We ran r2SCAN+rVV10 on Ag(110) (Fm-3m) on Co2MnSn(110) (Fm-3m) and found that its interface separation energy is 2.39 J/m2, its minimum interfacial distance is 2.59 Å and its contact potential difference (CPD) is -0.41 eV.

We ran r2SCAN meta-GGA on Zn2CuCa (space group R3m, #160) and found that its average QTAIM atomic volume of Ca is 15.8 Å3, its average QTAIM atomic volume of Cu is 20.5 Å3 and its average QTAIM atomic volume of Zn is 21.2 Å3.

We ran r2SCAN meta-GGA on AlV3Nb2 (space group P6_3/mmc, #194) and found that its hyperbolic bandwidth is 0.00 eV and its average interband contribution to Im(ε) in the 800–2500 nm range is 53.

When HfN(100) (Fm-3m) on MoS2(0001) (P6_3/mmc), lattice match 2 is calculated with r2SCAN+rVV10 (remark: this method failed a lab check: work of separation), the interface separation energy is 1.20 J/m2.

When PuFr2I6 (space group Fm-3m, #225) is calculated with r2SCAN+U, the largest sphere-integrated spin magnetisation is 4.35 Bohr magnetons.

When W5ZnCu4O20 (space group P1, #1) is calculated with r2SCAN+U, the formation energy relative to the convex hull is 2 meV/atom and the theoretical density is 7.77 g/cm3.

We ran r2SCAN+rVV10 on Se0.83Ge0.17 glass (remark: a learned potential made the glass; this method failed its lab check; its conductivities tend to be low) and found that its Allen–Feldman thermal conductivity κAF at room temperature is 0.125 W m-1 K-1 and its thermal diffusivity at room temperature is 0.0991 mm²/s.

We ran r2SCAN+rVV10 with HSE06 band edges on P-3m1 Ge2Sb2Te5(0001) on R-3c Al2O3(0001) and found that its valence band offset (Ge2Sb2Te5 relative to Al2O3) is 2.40 eV and its conduction band offset (Ge2Sb2Te5 relative to Al2O3) is -5.46 eV.

When BiNaSeTe (space group R3m, #160) is calculated with vdW-DF-C09, the formation energy from the elements is -0.7 eV/atom.

We ran the RPA on parting layers (on PBEsol's orbitals, with r2SCAN+rVV10's spacing and relaxation) on AlTeBr (space group Pnnm, #58) and found that its exfoliation energy in the random phase approximation is 9.8 meV/Å².

When InNaS2 (space group R-3m, #166) (at a temperature of 300 K) is calculated with r2SCAN meta-GGA, the median mean free path (MFP) of heat-conducting phonons is 12 nm, the median speed of heat-carrying phonons is 2.5 km/s and the median lifetime of heat-carrying phonons is 4.7 ps.

We ran HISS on GaCrAg2F8 (010) (space group Cmmm, #65) (7.6 Å thick layer) and found that its calculated VBM–CBM gap is 5.3 eV.

We ran r2SCAN+rVV10 on NbB2(10-11) (P6/mmm) on WTe2(001) (Pmn2_1) and found that its interface separation energy is 0.641 J/m2, its minimum interfacial distance is 2.65 Å and its contact potential difference (CPD) is -0.225 eV.

We ran HSE06 hybrid DFT on an O-on-Cl substitution (O_Cl) in ErPrH2Cl4 (space group P-6m2, #187) (2i site at (2/3, 1/3, 0.14)) (remark: further charges may be stable; 4f levels left out) and found that its E(+1/-1) - E_VBM is 2.95 eV and its E_CBM - E(+1/-1) is 2.04 eV.

We ran r2SCAN meta-GGA on SnMgK2 (space group P2_1/m, #11) (spin-paired calculation) and found that its theoretical density is 2.47 g/cm3 and its cohesive energy of the solid is 1.91 eV/atom.

We ran r2SCAN+rVV10 on Te0.45Ge0.34Se0.21 glass (remark: a learned potential made the glass; this method failed its lab check; its conductivities tend to be low) and found that its Allen–Feldman thermal conductivity κAF at room temperature is 0.141 W m-1 K-1 and its thermal diffusivity at room temperature is 0.113 mm²/s.

We ran r2SCAN+rVV10 on OsOCl2 (space group Immm, #71) and found that its formation energy relative to the convex hull is 0.0 meV/atom, its cohesive energy of the solid is 4.40 eV/atom, its theoretical density is 6.32 g/cm3 and its SOC-corrected cohesive energy is 4.30 eV/atom.

When CrF4 (chromium tetrafluoride) (space group C2/c, #15) is calculated with r2SCAN+U+rVV10, the one-dimensional r.m.s. amplitude of vibration of chromium atoms at 298 K is 0.090 Å and the one-dimensional r.m.s. amplitude of vibration of fluorine atoms at 298 K is 0.120 Å.

When ZrNb2Al2 (space group P4/mbm) is calculated with DFT (PBEsol), the minimum optical phonon frequency ω_min at the Γ point (imaginary modes negative) is 109.3 1/cm.

When the (010) surface of Y6SbTe3S2 (space group C2/m) (18.5 Å film) is calculated with vdW-DF3-opt2, the vacuum work function is 3.2 eV.

We ran DFT (PBEsol) on ordered Si0.3Ge0.7 (space group I-4m2, #119) (remark: doubtful: the gap is so narrow that the bands may be inverted) and found that its hole effective mass mh* harmonically averaged over directions is 0.106 m_e.

We ran r2SCAN meta-GGA on AlFe5 (space group P4/mmm, #123) and found that its site-projected magnetic moment of Al is -0.13 Bohr magnetons.

We ran r2SCAN meta-GGA on W2Cr3B4 (space group P21/c) and found that its mean atomic volume is 10 Å³/atom.

When Lu2PtAl (space group Amm2) is calculated with DFT (PBEsol), the formation energy from the elements is -0.8 eV/atom.

When C4H4Al2Br6N2 (space group P2_1/c, #14) is calculated with r2SCAN+rVV10, the formation energy relative to the convex hull is 149 meV/atom, the cohesive energy of the solid is 4.28 eV/atom and the theoretical density is 2.82 g/cm3.

When B2 MgY (space group Pm-3m) is calculated with DFT-LDA, the elastic stiffness constant C44 is 41.85 GPa, the Poisson's ratio (Voigt–Reuss–Hill average) is 0.297, the polycrystalline P-wave velocity is 4.510 km/s, the vt (polycrystal) is 2.422 km/s and the Debye temperature (elastic) is 273.6 K. When MgY (Pm-3m) is measured, the C44 is 39 GPa.

We ran HSE06 hybrid DFT on tellurium occupying the arsenic site at the boundary between the In0.5Al0.5As layer and the underlying In0.5Ga0.5As(001) (1.44×10¹⁴ cm⁻²) and found that its energy change on moving the impurity from the main interface site to the As site in the bulk of In0.5Ga0.5As is -0.06 eV, its energy on the As site in the third In0.5Ga0.5As atomic layer relative to the main interface site is 0.00 eV, its energy with respect to the main interfacial site when replacing arsenic in the first atomic layer of In0.5Ga0.5As is 0.06 eV and its energy change on moving the impurity from the main interface site to the As site in the bulk of In0.5Al0.5As is 0.21 eV.

When Mg2AsN3 (space group Cmc2_1, #36) (+2.25% shear, axes [100] and [001]) is calculated with DD-r2SCANH, the calculated VBM–CBM gap is 4.9 eV.

We ran r2SCAN meta-GGA on AgMoZr6 (space group I4/mmm, #139) and found that its unscreened Drude ħω_p is 3.77 eV, its lowest unscreened intraband plasma energy over electric-field directions is 3.38 eV, its first (lowest) plasmon energy is 15.58 eV, its plasmonic figure of merit −ε′/ε″ at 633 nm is 0.13, its αs (opaque sample) is 36 % and its luminous transmittance of a 10 nm thick film is 19 %.

When TiPbSc2O6 (space group R3, #146) is calculated with DFT (PBEsol), the elastic stiffness constant C13 is 101.9 GPa, the elastic stiffness constant C33 is 220.4 GPa, the elastic stiffness constant C44 is 53.70 GPa, the Poisson's ratio (Voigt–Reuss–Hill average) is 0.329, the polycrystalline P-wave velocity is 6.337 km/s and the vt (polycrystal) is 3.199 km/s.

When the 2D heterostructure MoxW1−xS2 (x = 0.75)/WS2 is calculated with r2SCAN+rVV10 with HSE06 band edges, the conduction band offset (Mo0.75W0.25S2 relative to WS2) is -0.270 eV.

We ran r2SCAN meta-GGA on Pd5NiMg6 (space group Cmmm, #65) and found that its N(EF) is 0.33 per eV per atom.